Computed values

According to r²SCAN+rVV10, C26H34Ag2N10O6 [P-1] has an elastic constant (C44) of 4.0 GPa, an elastic constant (C55) of 5.8 GPa, an elastic constant (C66) of 10.3 GPa, an elastic constant (C14) of 0.4 GPa, an elastic constant (C15) of -10.7 GPa and an elastic constant (C16) of -1.9 GPa.
At the r2SCAN level, Ba3Ca7 [C2/m] shows an elastic constant (C44) of 13.1 GPa, an elastic constant (C55) of 12.7 GPa, an elastic constant (C66) of 15.1 GPa, an elastic constant (C15) of -4.0 GPa, an elastic constant (C25) of 1.2 GPa and an elastic constant (C35) of 3.1 GPa.
According to r2SCAN, HfCrAl$_{4}$ [Pmma] has an elastic constant (C44) of 46.4 GPa, an elastic constant (C55) of 57.6 GPa and an elastic constant (C66) of 73.4 GPa.
At the r²SCAN+rVV10 level, CuPdCl$_{4}$ [P$\bar{1}$] shows an elastic constant (C44) of 11.4 GPa, an elastic constant (C55) of 7.1 GPa, an elastic constant (C66) of 5.6 GPa, an elastic constant (C14) of -2.9 GPa, an elastic constant (C15) of -0.5 GPa and an elastic constant (C16) of -0.6 GPa.
At the r2SCAN level, Zr$_{3}$Ru$_{2}$ [P4/mmm] shows an elastic constant (C11) of 313 GPa, an elastic constant (C12) of 90.1 GPa, an elastic constant (C13) of 93.7 GPa, an elastic constant (C33) of 244 GPa, an elastic constant (C44) of 66.8 GPa and an elastic constant (C66) of 57.2 GPa.
According to r2SCAN, YCoIn5 [P4/mmm] has an elastic constant (C11) of 137 GPa, an elastic constant (C12) of 44.0 GPa, an elastic constant (C13) of 48.4 GPa, an elastic constant (C33) of 135 GPa, an elastic constant (C44) of 34.9 GPa and an elastic constant (C66) of 44.4 GPa.
At the r2SCAN level, La$_{4}$N$_{3}$F [Cmmm] shows an elastic constant (C44) of 50.7 GPa, an elastic constant (C55) of 75.5 GPa and an elastic constant (C66) of 48.8 GPa.
According to r2SCAN, CrSnSe$_{3}$ [R$\bar{3}$] has an elastic constant (C11) of 103 GPa, an elastic constant (C12) of 48.7 GPa, an elastic constant (C13) of 45.7 GPa, an elastic constant (C33) of 89.0 GPa, an elastic constant (C44) of 27.8 GPa and an elastic constant (C14) of -3.0 GPa.
According to r²SCAN+rVV10, CaRe$_{3}$(OH)$_{3}$S$_{4}$·3H$_{2}$O [P$\bar{3}$] has an elastic constant (C15) of 9.8 GPa.
According to r2SCAN, SrFeAl$_{11}$ [C2/m] has an elastic constant (C44) of 50.1 GPa, an elastic constant (C55) of 45.3 GPa, an elastic constant (C66) of 54.3 GPa, an elastic constant (C15) of -0.3 GPa, an elastic constant (C25) of -8.2 GPa and an elastic constant (C35) of 3.8 GPa.
At the r2SCAN level, ScMnRu2C [P4/mmm] shows an elastic constant (C11) of 394 GPa, an elastic constant (C12) of 145 GPa, an elastic constant (C13) of 96.6 GPa, an elastic constant (C33) of 390 GPa, an elastic constant (C44) of 68.4 GPa and an elastic constant (C66) of 143 GPa.
At the r2SCAN level, YNi4Ag [F-43m] shows an elastic constant (C11) of 232 GPa, an elastic constant (C12) of 109 GPa and an elastic constant (C44) of 76.0 GPa.
According to r2SCAN, VWP$_{4}$ [Cm] has an elastic constant (C46) of 23.5 GPa.
At the r2SCAN level, CaScPd [P4/nmm] shows an elastic constant (C11) of 61.1 GPa, an elastic constant (C12) of 43.6 GPa, an elastic constant (C13) of 40.6 GPa, an elastic constant (C33) of 68.3 GPa, an elastic constant (C44) of 15.7 GPa and an elastic constant (C66) of 18.0 GPa.
According to r2SCAN, Mg$_{2}$Pt$_{2}$Ge [C2/c] has an elastic constant (C46) of 9.5 GPa.
At the r2SCAN level, LiAgF$_{4}$ [C2/c] shows an elastic constant (C44) of 32.4 GPa, an elastic constant (C55) of 31.4 GPa, an elastic constant (C66) of 14.0 GPa, an elastic constant (C15) of 4.9 GPa, an elastic constant (C25) of 1.9 GPa and an elastic constant (C35) of 8.1 GPa.
According to r2SCAN, SmCuS$_{2}$ [P2$_{1}$/c] has an elastic constant (C46) of -4.8 GPa.
According to r²SCAN+rVV10, YAsS$_{3}$ [Ama2] has an elastic constant (C11) of 76.4 GPa, an elastic constant (C12) of 18.7 GPa, an elastic constant (C13) of 13.7 GPa, an elastic constant (C22) of 42.2 GPa, an elastic constant (C23) of 25.9 GPa and an elastic constant (C33) of 21.5 GPa.
According to r2SCAN, RhUS$_{3}$ [Pnma] has an elastic constant (C11) of 198 GPa, an elastic constant (C12) of 76.4 GPa, an elastic constant (C13) of 88.3 GPa, an elastic constant (C22) of 177 GPa, an elastic constant (C23) of 63.2 GPa and an elastic constant (C33) of 131 GPa.
According to r2SCAN, TiW [P2$_{1}$/m] has an elastic constant (C11) of 295 GPa, an elastic constant (C12) of 160 GPa, an elastic constant (C13) of 165 GPa, an elastic constant (C22) of 296 GPa, an elastic constant (C23) of 154 GPa and an elastic constant (C33) of 252 GPa.
At the r2SCAN level, Sm$_{2}$Pd$_{2}$Cd [P4/mbm] shows an elastic constant (C11) of 113 GPa, an elastic constant (C12) of 68.0 GPa, an elastic constant (C13) of 70.3 GPa, an elastic constant (C33) of 113 GPa, an elastic constant (C44) of 36.3 GPa and an elastic constant (C66) of 36.8 GPa.
At the r2SCAN level, Dy2CuGe4O12 [P-1] shows an elastic constant (C45) of -12.3 GPa, an elastic constant (C46) of 3.3 GPa and an elastic constant (C56) of -1.4 GPa.
At the r2SCAN level, Hf4C2SbTe [P-6m2] shows an elastic constant (C11) of 236 GPa, an elastic constant (C12) of 112 GPa, an elastic constant (C13) of 102 GPa, an elastic constant (C33) of 283 GPa and an elastic constant (C44) of 119 GPa.
At the r2SCAN level, beta-copper gallium oxide shows an elastic constant (C44) of 0.4 GPa, an elastic constant (C55) of 12.1 GPa and an elastic constant (C66) of 7.2 GPa.